Calculated properties

Task: estimate the GGA-PBEsol result for Ge$_4$Sn in Imma, no. 74 (-1.2% biaxial strain in the (100) plane).
Answer: density of states within about 0.2 eV of the Fermi level 0.056 states/eV per atom, energy relative to the unstrained cell 2.678 meV/atom and mean in-plane stress, positive in tension -1.441 GPa

Task: estimate the r²SCAN+rVV10 with HSE06 band edges result for cubic lead selenide (100) with a hexagonal PtSb(10$\bar{1}$1) overlayer (remark: this method failed a lab check: a barrier's change between two metals on one substrate).
Answer: hole barrier 0.217 eV